{"compound": "β-TeO2", "space_group": "Pbca", "measured": "refractive index = 2.18 (tellurite, orthorhombic, at 671 nm)", "method": "HSE06+BSE", "BSE refractive index at 589 nm": 2.365}